First-principles data

* Pr2O2Se (P-3m1), temperature: 300: r²SCAN max. principal κ_L (300 K, BTE, r2SCAN) 14.80 W/m-K, r2SCAN-BTE orientationally averaged lattice thermal conductivity at room temperature in the isotopically pure limit 13.53 W/m-K, τ_4ph⁻¹/τ_tot⁻¹ for heat-carrying modes (r2SCAN-BTE, T = 300 K) 6 %, mean free path above which phonons carry half of the heat at room temperature (Boltzmann transport, r²SCAN) 48.3 nm